DFT results

Calculations on Ca4IrGa12 (Im-3m, no. 229) with r²SCAN yield a nearest-neighbour Ir–Ga distance of 2.52 Å, a closest Ga–Ga contact distance of 2.83 Å and a nearest-neighbour Ca–Ga distance of 3.06 Å.
With GGA-PBEsol, we obtain for the (11-20) dilithium hexafluorozirconate surface (P-31m, no. 162) (10.0 Å thick film) a computed min. direct gap of 5.873 eV.
Calculations on largely disordered SrTi on HfO2, with 4.5 O/nm² at the interface with r²SCAN (remark: a learned potential made the glass; this method failed its lab check) yield an effective workfunction Φ_eff of 3.454 eV.
With r2SCAN+rVV10, we obtain for CsTl2SF (P21/m, no. 11) a 3p orbital population per S atom (occupied states) of 4.7, an occupied S 3p band center relative to the valence band maximum of -1.98 eV, a 2p orbital population per F atom (occupied states) of 5.7 and an occupied F 2p band center relative to the valence band maximum of -3.73 eV.
Calculations on Ag6GeO4(SeO4) (I41/amd, no. 141) with r²SCAN yield a L* (CIELAB colour) of 52, a color coordinate a* of -1, a yellowness (b*) of -1 and a colour coordinate C* (CIELAB) of 1.
Calculations on TiBO3 (C2/c) with r2SCAN+U yield an electron m* at 6° relative to the a–b plane normal of 2.9 m₀, an electron m* (∥ b) of 5.4 m₀ and a conduction-band effective mass at 6° from the a axis of 5.4 m₀.
With r²SCAN, we obtain for NiAl3O6 (R3) a max. atomic moment of 0.86 μ_B, a magnetisation μ0M of 0.13 T and an energy advantage of parallel spin alignment over the best alternative arrangement of 1 meV per magnetic atom.
With r2SCAN+U, we obtain for MnIn(BF4)F2 (C2, no. 5) an average QTAIM atomic volume of Mn of 11.7 Å³, an average QTAIM atomic volume of In of 37.0 Å³, an average QTAIM atomic volume of B of 1.0 Å³ and an average QTAIM atomic volume of F of 16.7 Å³.
With r²SCAN, we obtain for Mn2AlGe2 (P4/nmm, no. 129) a max. atomic moment of 3.52 μ_B, a magnetisation μ0M of 0.00 T, an absolute value of the spin polarization at EF of 0.00 % and an energy advantage of parallel spin alignment over the best alternative arrangement of -69 meV per magnetic atom.
With r²SCAN, we obtain for PbHg2Te3 (P-3m1, no. 164) (pressure: 3 GPa) a near-Fermi-level density of states (DOS, window half-width ≈ 0.2 eV) of 0.269 states/eV per atom.
With r2SCAN+rVV10, we obtain for Y(SH)2Cl (P21/m, no. 11) an energy above the ground-state hull of 10 meV per atom, a cohesive energy of 4.10 eV atom⁻¹ and a mass density of 2.88 g/cc.
Calculations on Ni15RhAl4 (P4/mmm) with r²SCAN yield a partial DOS of Ni 3d states at EF per eV and Ni atom of 0.76, a partial DOS of Rh 4d states at EF per eV and Rh atom of 1.03 and a partial DOS of Al 3p states at EF per eV and Al atom of 0.16.
With r2SCAN+rVV10, we obtain for C2H7GdO8S (P-1, no. 2) an in-plane me* of 43 m₀, an n-type DOS effective mass of 18 m₀, an electron effective density of states (Nc) at 300 K of 1.9e+21 per cm³, an energy separation to the next conduction band of the same spin of 0.00 eV, an E_CBM(opposite spin) − E_CBM of 0.68 eV and a valence-band hole effective mass of 24 m₀.
Calculations on Sc2Zr4Ga3C3 (C2/c) with r²SCAN yield a 3d orbital population per Sc atom (occupied states) of 1.7, a DOS-weighted average of E − EF over occupied Sc 3d states of -1.99 eV, a 4d orbital population per Zr atom (occupied states) of 2.9, a 4s orbital population per Ga atom (occupied states) of 1.2, a DOS-weighted average of E − EF over occupied Ga 4s states of -5.86 eV and a 4p orbital population per Ga atom (occupied states) of 2.3.
Calculations on Sc3BO6 (Cmc21, no. 36) with r²SCAN (remark: without LO-TO splitting) yield a highest phonon wavenumber at q = 0 (without LO–TO splitting) of 899 cm^-1.
With r2SCAN+rVV10, we obtain for AgTe5 (Cmcm) an elastic stiffness C11 of 128 GPa, an elastic stiffness C12 of 24.7 GPa, an elastic stiffness C13 of 30.5 GPa, an elastic stiffness C22 of 74.6 GPa, an elastic stiffness C23 of 51.4 GPa and an elastic stiffness C33 of 59.6 GPa.